r2SCAN+U gives MgCoF₅ (Immm) a conventional cell volume of 175.4 Å³ and a number of atoms in the cell of 14. MACE-MPA-0+D3(BJ) (machine-learned potential) predicts that ordered Sc₀.₅Al₀.₅N (P3m1) has a conventional cell volume (4 atoms) of 48.60 Å³. SevenNet-0 (machine-learned potential) gives Sr₂PbSnO₆ (Fm-3m) a conventional cell volume of 594.4 Å³ and a number of formula units Z of 4. r2SCAN+rVV10 gives YBiSnO₆ (P321) a conventional cell volume (Z = 3) of 355.6 Å³ and a volume per atom of 13.17 Å³.